{"formula": "LaNi2In5 intermetallic", "sg": "Immm", "xc": "r2SCAN", "mean Bader charge (La) [e]": 1.51, "mean Bader charge (Ni) [e]": -0.67, "mean Bader charge (In) [e]": -0.03}
{"formula": "Ca3Ir2C", "sg": "C2/c", "xc": "r2SCAN", "bulk modulus [GPa]": 76}
{"formula": "titanium nickel germanide TiNiGe", "sg": "Pnma", "xc": "vdW-DF2", "lowest optical phonon at the zone centre (negative if imaginary) [cm⁻¹]": 85.91}
{"formula": "hafnium nickel phosphide HfNi4P2", "sg": "P42/mnm", "xc": "r2SCAN", "remark": "without LO-TO splitting", "top optical phonon [cm-1]": 396}
{"formula": "potassium lanthanum chloride K2LaCl5", "sg": "Pnma", "xc": "r²SCAN+rVV10", "isochoric specific heat at 298 K [J/(g K)]": 0.486}
{"formula": "K2SiAs2", "sg": "Ibam", "xc": "TASK", "calculated widest gap near the Fermi level [eV]": 2.325, "calculated gap between filled and empty levels [eV]": 2.325}
{"formula": "BeCd5S4Se2", "sg": "Pmm2", "xc": "BEEF-vdW", "mean electron mass [m_e]": 0.13}
{"formula": "CuCdHgGaSe4", "sg": "I-4", "xc": "optB88-vdW", "remark": "doubtful: it includes the strain energy of another functional's geometry", "energy of formation [eV/atom]": -0.43}
{"formula": "RuPt", "sg": "R-3m", "xc": "r2SCAN", "nearest neighbours (Ru–Ru) [Å]": 2.57, "nearest neighbours (Pt–Pt) [Å]": 2.72}
{"formula": "SbAs3Te6", "sg": "Cm", "xc": "r²SCAN+rVV10", "net moment [μB/atom]": 0.00}
{"formula": "alpha-aluminium oxide", "sg": "R-3c", "case": "Zr_{Al}–Si_{Al}", "xc": "HSE06", "remark": "shallow levels aren't counted", "highest stable charge [e]": 2}
{"formula": "RuRh4Pt7 intermetallic", "sg": "P-3m1", "xc": "optB86b-vdW", "density of states within about 0.4 eV of the Fermi level [states/eV per atom]": 1.545}
{"formula": "glassy As30Te26Se20S24 (at.%)", "xc": "r²SCAN+rVV10", "remark": "a learned potential made the glass", "density [g/cm³]": 4.40}
{"formula": "YPdGa2 intermetallic", "sg": "Cmcm", "case": "point defect Cd_{Ga}, on 1 of 16 sublattice sites", "xc": "PBEsol", "substitution energy [eV]": 0.83}
{"formula": "Ti5Nb2Pt intermetallic", "sg": "I4/mmm", "xc": "r2SCAN", "electrons per atom (filled shells, Ti 3d)": 2.9, "band centre from the Fermi level (filled shells, Ti 3d) [eV]": -1.30, "electrons per atom (filled shells, Nb 4d)": 4.6, "band centre from the Fermi level (filled shells, Nb 4d) [eV]": -1.48, "electrons per atom (filled shells, Pt 5d)": 8.8, "band centre from the Fermi level (filled shells, Pt 5d) [eV]": -4.08}
{"formula": "BiOCl/ZrS2 vdW heterojunction", "xc": "r²SCAN+rVV10", "binding energy [meV/Å²]": 12.1, "spacing [Å]": 3.27, "interface dipole [eV]": -0.0707}
{"formula": "barium tantalum tin oxide Ba2TaSnO6", "sg": "P4/mmm", "xc": "HISS", "calculated band gap [eV]": 0.00}
{"formula": "ordered Cd0.5Zn0.5Se", "sg": "Pmn21", "case": "point defect Pm_{Cd}, in the growth environment that most promotes this defect", "xc": "r²SCAN+rVV10 with HSE06 band edges", "formation energy with Fermi level at valence band top (charge +1) [eV]": -0.14, "formation energy with Fermi level at valence band top (charge 0) [eV]": 1.69}
{"formula": "MgSeO4", "sg": "Cmcm", "case": "Mg vacancy", "xc": "HSE06", "transition level above valence band (+2/0) [eV]": 0.12, "transition level below conduction band (+2/0) [eV]": 5.22, "transition level above valence band (0/-1) [eV]": 1.16, "transition level below conduction band (0/-1) [eV]": 4.18, "transition level above valence band (-1/-2) [eV]": 1.80, "transition level below conduction band (-1/-2) [eV]": 3.55}
{"formula": "RbTmO2", "sg": "R-3m", "case": "Tm on Rb's site, in the growth that favours it most", "xc": "r²SCAN with HSE06 band edges", "remark": "further charges may be stable", "formation energy with Fermi level at valence band top (charge +2) [eV]": -3.64, "formation energy with Fermi level at valence band top (charge +1) [eV]": 0.60, "formation energy with Fermi level at valence band top (charge 0) [eV]": 5.71}
{"formula": "bismuth indium sulfide Bi2In4S9", "sg": "P21/m", "case": "S 2p core level, reference: 2H-TaS2, in space group 194", "xc": "r2SCAN", "binding energy from the valence band top [eV]": 160.23, "binding energy shift [eV]": -0.58, "initial state part of the shift [eV]": -0.81, "screening part of the shift [eV]": 0.23}
{"formula": "PtLa4PTe2", "sg": "P2/m", "xc": "r²SCAN+rVV10", "calculated band gap with spin-orbit coupling [eV]": 0.00}
{"formula": "CsBiGeS4", "sg": "P21/c", "xc": "PBE+D3", "energy of formation [eV/atom]": -0.72}
{"formula": "Sc7Sb", "sg": "Fm-3m", "xc": "r2SCAN", "site moments (Sb) [μB]": -0.04}